DFT results

We ran r²SCAN + spin-orbit coupling on LT-magnesium nickel hydride and found that its intrinsic electrical conductivity divided by the relaxation time at 900 K is 0.00016 ×10¹⁸ per Ω m s.

We ran HSE06 + spin-orbit coupling on AgIn2AsTe2 in I-4m2 and found that its intrinsic electrical conductivity divided by the relaxation time at room temperature is 0.00090 ×10¹⁸ per Ω m s, its intrinsic electrical conductivity divided by the relaxation time at 600 K is 0.076 ×10¹⁸ per Ω m s and its intrinsic electrical conductivity divided by the relaxation time at 900 K is 0.42 ×10¹⁸ per Ω m s.

We ran r²SCAN + spin-orbit coupling on GeSb2Te4 in R3m (remark: The undoped crystal's own electrons and holes change the coefficient by 10 μV/K or more up to 10¹⁹ per cm³ at 300 K, up to 10²⁰ at 600 K and up to 10²⁰ at 900 K, and the second set's often at heavier doping and lower temperature too. Those values hang on the overlap, and on giving electrons and holes the same relaxation time. r2SCAN can close a real gap. HSE06 gives these bands no gap) and found that its ratio of a-axis electrical conductivity to relaxation time at room temperature without doping is 4.3 ×10¹⁸ per Ω m s, its ratio of a-axis electrical conductivity to relaxation time at 600 K without doping is 7.9 ×10¹⁸ per Ω m s, its ratio of a-axis electrical conductivity to relaxation time at 900 K without doping is 12 ×10¹⁸ per Ω m s, its ratio of c-axis electrical conductivity to relaxation time at room temperature without doping is 1.5 ×10¹⁸ per Ω m s, its ratio of c-axis electrical conductivity to relaxation time at 600 K without doping is 2.5 ×10¹⁸ per Ω m s and its ratio of c-axis electrical conductivity to relaxation time at 900 K without doping is 4.5 ×10¹⁸ per Ω m s.

We ran HSE06 + spin-orbit coupling on Al3AsTe3 in Cm and found that its largest principal value of the undoped σ/τ tensor at 600 K is 0.00025 ×10¹⁸ per Ω m s, its largest principal value of the undoped σ/τ tensor at 900 K is 0.018 ×10¹⁸ per Ω m s, its σ$_{2}$/τ (undoped, 600 K) is 0.00021 ×10¹⁸ per Ω m s, its σ$_{2}$/τ (undoped, 900 K) is 0.014 ×10¹⁸ per Ω m s, its smallest eigenvalue of the σ/τ tensor at zero doping and 600 K is 6.1e-05 ×10¹⁸ per Ω m s and its smallest eigenvalue of the σ/τ tensor at zero doping and 900 K is 0.0041 ×10¹⁸ per Ω m s.

We ran r²SCAN + spin-orbit coupling on SrNiC2 in Amm2 (remark: The undoped crystal's own electrons and holes change the coefficient by 10 μV/K or more up to 10¹⁹ per cm³ at 300 K, up to 10²⁰ at 600 K and up to 10²¹ at 900 K, and the second set's often at heavier doping and lower temperature too. Those values, of which some even have their sign reversed, hang on the gap, and on giving electrons and holes the same relaxation time. r2SCAN usually makes a gap too narrow. HSE06 gives these bands a gap of 0.51 eV) and found that its ratio of c-axis electrical conductivity to relaxation time at room temperature without doping is 0.29 ×10¹⁸ per Ω m s, its ratio of c-axis electrical conductivity to relaxation time at 600 K without doping is 2.6 ×10¹⁸ per Ω m s and its ratio of c-axis electrical conductivity to relaxation time at 900 K without doping is 6.7 ×10¹⁸ per Ω m s.

When La$_{2}$Bi$_{4}$O$_{9}$ in C2 is calculated with r²SCAN + spin-orbit coupling, the intrinsic electrical conductivity divided by the relaxation time at 900 K is 8.2e-05 ×10¹⁸ per Ω m s.

We ran r²SCAN + spin-orbit coupling on YCuS$_{2}$ in Pnma and found that its ratio of a-axis electrical conductivity to relaxation time at 900 K without doping is 2.5e-05 ×10¹⁸ per Ω m s, its intrinsic b-axis conductivity normalised by the relaxation time τ at 900 K is 0.00020 ×10¹⁸ per Ω m s and its ratio of c-axis electrical conductivity to relaxation time at 900 K without doping is 4.8e-05 ×10¹⁸ per Ω m s.

When YCu$_{3}$S$_{3}$ in P$\bar{3}$1m is calculated with r²SCAN + spin-orbit coupling, the intrinsic electrical conductivity divided by the relaxation time at 900 K is 0.0010 ×10¹⁸ per Ω m s.

When BiIn$_{3}$S$_{4}$ in Cc is calculated with HSE06 + spin-orbit coupling, the largest principal value of the undoped σ/τ tensor at 600 K is 0.00028 ×10¹⁸ per Ω m s, the largest principal value of the undoped σ/τ tensor at 900 K is 0.016 ×10¹⁸ per Ω m s, the σ$_{2}$/τ (undoped, 600 K) is 0.00016 ×10¹⁸ per Ω m s, the σ$_{2}$/τ (undoped, 900 K) is 0.0091 ×10¹⁸ per Ω m s, the smallest eigenvalue of the σ/τ tensor at zero doping and 600 K is 0.00015 ×10¹⁸ per Ω m s and the smallest eigenvalue of the σ/τ tensor at zero doping and 900 K is 0.0082 ×10¹⁸ per Ω m s.

When TiS$_{2}$ (titanium disulfide) in P6$_{3}$mc is calculated with HSE06 + spin-orbit coupling, the intrinsic electrical conductivity divided by the relaxation time at 600 K is 0.026 ×10¹⁸ per Ω m s and the intrinsic electrical conductivity divided by the relaxation time at 900 K is 0.41 ×10¹⁸ per Ω m s.

We ran r²SCAN + spin-orbit coupling on Cd4ZnS5 in R3m and found that its ratio of a-axis electrical conductivity to relaxation time at 900 K without doping is 0.00030 ×10¹⁸ per Ω m s and its ratio of c-axis electrical conductivity to relaxation time at 900 K without doping is 0.00028 ×10¹⁸ per Ω m s.

When Ag$_{2}$HgGeSe$_{3}$S in Cm is calculated with HSE06 + spin-orbit coupling, the intrinsic electrical conductivity divided by the relaxation time at 600 K is 0.0012 ×10¹⁸ per Ω m s and the intrinsic electrical conductivity divided by the relaxation time at 900 K is 0.036 ×10¹⁸ per Ω m s.

When Ga$_{2}$GeSe in I$\bar{4}$2d is calculated with r²SCAN + spin-orbit coupling (remark: The undoped crystal's own electrons and holes change the coefficient by 10 μV/K or more up to 10¹⁸ per cm³ at 900 K, and the second set's often at heavier doping and lower temperature too. Those values hang on the gap, and on giving electrons and holes the same relaxation time. r2SCAN usually makes a gap too narrow. HSE06 gives these bands a gap of 1.14 eV), the ratio of a-axis electrical conductivity to relaxation time at 600 K without doping is 0.0030 ×10¹⁸ per Ω m s, the ratio of a-axis electrical conductivity to relaxation time at 900 K without doping is 0.063 ×10¹⁸ per Ω m s, the ratio of c-axis electrical conductivity to relaxation time at 600 K without doping is 0.0029 ×10¹⁸ per Ω m s and the ratio of c-axis electrical conductivity to relaxation time at 900 K without doping is 0.063 ×10¹⁸ per Ω m s.

When La$_{3}$BiO$_{4}$Se$_{3}$ in Amm2 is calculated with r²SCAN + spin-orbit coupling, the ratio of a-axis electrical conductivity to relaxation time at 900 K without doping is 0.0011 ×10¹⁸ per Ω m s, the intrinsic b-axis conductivity normalised by the relaxation time τ at 900 K is 0.0013 ×10¹⁸ per Ω m s and the ratio of c-axis electrical conductivity to relaxation time at 900 K without doping is 0.00015 ×10¹⁸ per Ω m s.

When MgPt$_{3}$O$_{6}$ in Cmmm is calculated with r²SCAN + spin-orbit coupling (remark: The undoped crystal's own electrons and holes change the coefficient by 10 μV/K or more up to 10¹⁹ per cm³ at 600 K and up to 10²⁰ at 900 K, and the second set's often at heavier doping and lower temperature too. Those values hang on the gap, and on giving electrons and holes the same relaxation time. r2SCAN usually makes a gap too narrow. HSE06 gives these bands a gap of 1.21 eV), the intrinsic electrical conductivity divided by the relaxation time at room temperature is 0.0011 ×10¹⁸ per Ω m s, the intrinsic electrical conductivity divided by the relaxation time at 600 K is 0.30 ×10¹⁸ per Ω m s and the intrinsic electrical conductivity divided by the relaxation time at 900 K is 2.3 ×10¹⁸ per Ω m s.

When CuAl2AsSe2 in I-4m2 is calculated with HSE06 + spin-orbit coupling, the ratio of a-axis electrical conductivity to relaxation time at 900 K without doping is 0.00010 ×10¹⁸ per Ω m s and the ratio of c-axis electrical conductivity to relaxation time at 900 K without doping is 4.1e-05 ×10¹⁸ per Ω m s.

When HgSnSe in P3m1 is calculated with r²SCAN + spin-orbit coupling (remark: The undoped crystal's own electrons and holes change the coefficient by 10 μV/K or more up to 10²⁰ per cm³ at 300 K, up to 10²¹ at 600 K and up to 10²¹ at 900 K, and the second set's often at heavier doping and lower temperature too. Those values, of which some even have their sign reversed, hang on the overlap, and on giving electrons and holes the same relaxation time. r2SCAN can close a real gap. HSE06 gives these bands no gap), the ratio of a-axis electrical conductivity to relaxation time at room temperature without doping is 50 ×10¹⁸ per Ω m s, the ratio of a-axis electrical conductivity to relaxation time at 600 K without doping is 57 ×10¹⁸ per Ω m s, the ratio of a-axis electrical conductivity to relaxation time at 900 K without doping is 67 ×10¹⁸ per Ω m s, the ratio of c-axis electrical conductivity to relaxation time at room temperature without doping is 66 ×10¹⁸ per Ω m s, the ratio of c-axis electrical conductivity to relaxation time at 600 K without doping is 75 ×10¹⁸ per Ω m s and the ratio of c-axis electrical conductivity to relaxation time at 900 K without doping is 87 ×10¹⁸ per Ω m s.

We ran HSE06 + spin-orbit coupling on CaBi$_{3}$O$_{6}$ in R$\bar{3}$ and found that its ratio of a-axis electrical conductivity to relaxation time at room temperature without doping is 25 ×10¹⁸ per Ω m s, its ratio of a-axis electrical conductivity to relaxation time at 600 K without doping is 25 ×10¹⁸ per Ω m s, its ratio of a-axis electrical conductivity to relaxation time at 900 K without doping is 24 ×10¹⁸ per Ω m s, its ratio of c-axis electrical conductivity to relaxation time at room temperature without doping is 520 ×10¹⁸ per Ω m s, its ratio of c-axis electrical conductivity to relaxation time at 600 K without doping is 510 ×10¹⁸ per Ω m s and its ratio of c-axis electrical conductivity to relaxation time at 900 K without doping is 490 ×10¹⁸ per Ω m s.

We ran HSE06 + spin-orbit coupling on La3SbN2 in Pmmn and found that its ratio of a-axis electrical conductivity to relaxation time at room temperature without doping is 0.022 ×10¹⁸ per Ω m s, its ratio of a-axis electrical conductivity to relaxation time at 600 K without doping is 0.65 ×10¹⁸ per Ω m s, its ratio of a-axis electrical conductivity to relaxation time at 900 K without doping is 2.6 ×10¹⁸ per Ω m s, its intrinsic b-axis conductivity normalised by the relaxation time τ at room temperature is 0.0027 ×10¹⁸ per Ω m s, its intrinsic b-axis conductivity normalised by the relaxation time τ at 600 K is 0.058 ×10¹⁸ per Ω m s and its intrinsic b-axis conductivity normalised by the relaxation time τ at 900 K is 0.18 ×10¹⁸ per Ω m s.

We ran r²SCAN + spin-orbit coupling on hexagonal tungsten trioxide in P6$_{3}$/mcm and found that its intrinsic electrical conductivity divided by the relaxation time at 900 K is 0.0015 ×10¹⁸ per Ω m s.

We ran r²SCAN + spin-orbit coupling on Ba$_{2}$LaSnS$_{5}$ in Cmc2$_{1}$ (remark: The undoped crystal's own electrons and holes change the coefficient by 10 μV/K or more up to 10²¹ per cm³ at 300 K, up to 10²¹ at 600 K and up to 10²¹ at 900 K, and the second set's often at heavier doping and lower temperature too. Those values, of which some even have their sign reversed, hang on the overlap, and on giving electrons and holes the same relaxation time. r2SCAN can close a real gap. HSE06 gives these bands no gap) and found that its ratio of c-axis electrical conductivity to relaxation time at room temperature without doping is 2.1 ×10¹⁸ per Ω m s, its ratio of c-axis electrical conductivity to relaxation time at 600 K without doping is 2.1 ×10¹⁸ per Ω m s and its ratio of c-axis electrical conductivity to relaxation time at 900 K without doping is 2.2 ×10¹⁸ per Ω m s.

When Ag$_{2}$GeS$_{3}$ in Imm2 is calculated with r²SCAN + spin-orbit coupling (remark: The undoped crystal's own electrons and holes change the coefficient by 10 μV/K or more up to 10¹⁹ per cm³ at 300 K, up to 10²⁰ at 600 K and up to 10²⁰ at 900 K, and the second set's often at heavier doping and lower temperature too. Those values, of which some even have their sign reversed, hang on the gap, and on giving electrons and holes the same relaxation time. r2SCAN usually makes a gap too narrow. HSE06 gives these bands a gap of 0.80 eV), the ratio of a-axis electrical conductivity to relaxation time at room temperature without doping is 0.17 ×10¹⁸ per Ω m s, the ratio of a-axis electrical conductivity to relaxation time at 600 K without doping is 1.7 ×10¹⁸ per Ω m s, the ratio of a-axis electrical conductivity to relaxation time at 900 K without doping is 5.0 ×10¹⁸ per Ω m s, the intrinsic b-axis conductivity normalised by the relaxation time τ at room temperature is 0.058 ×10¹⁸ per Ω m s, the intrinsic b-axis conductivity normalised by the relaxation time τ at 600 K is 0.51 ×10¹⁸ per Ω m s and the intrinsic b-axis conductivity normalised by the relaxation time τ at 900 K is 1.1 ×10¹⁸ per Ω m s.

When Cu2HgGeTe2Se2 in C2 is calculated with r²SCAN + spin-orbit coupling (remark: The undoped crystal's own electrons and holes change the coefficient by 10 μV/K or more up to 10¹⁹ per cm³ at 300 K, up to 10²⁰ at 600 K and up to 10²⁰ at 900 K, and the second set's often at heavier doping and lower temperature too. Those values, of which some even have their sign reversed, hang on the overlap, and on giving electrons and holes the same relaxation time. r2SCAN can close a real gap. HSE06 gives these bands a gap of 0.34 eV), the largest principal value of the undoped σ/τ tensor at room temperature is 1.7 ×10¹⁸ per Ω m s, the largest principal value of the undoped σ/τ tensor at 600 K is 4.2 ×10¹⁸ per Ω m s, the largest principal value of the undoped σ/τ tensor at 900 K is 7.7 ×10¹⁸ per Ω m s, the σ$_{2}$/τ (undoped, 300 K) is 1.6 ×10¹⁸ per Ω m s, the σ$_{2}$/τ (undoped, 600 K) is 4.2 ×10¹⁸ per Ω m s and the σ$_{2}$/τ (undoped, 900 K) is 7.6 ×10¹⁸ per Ω m s.

We ran r²SCAN + spin-orbit coupling on InAsTe$_{3}$ in P2$_{1}$/m (remark: The undoped crystal's own electrons and holes change the coefficient by 10 μV/K or more up to 10²⁰ per cm³ at 300 K, up to 10²¹ at 600 K and up to 10²¹ at 900 K, and the second set's often at heavier doping and lower temperature too. Those values, of which some even have their sign reversed, hang on the overlap, and on giving electrons and holes the same relaxation time. r2SCAN can close a real gap. HSE06 gives these bands a gap of 0.09 eV) and found that its intrinsic electrical conductivity divided by the relaxation time at room temperature is 4.1 ×10¹⁸ per Ω m s, its intrinsic electrical conductivity divided by the relaxation time at 600 K is 8.1 ×10¹⁸ per Ω m s and its intrinsic electrical conductivity divided by the relaxation time at 900 K is 14 ×10¹⁸ per Ω m s.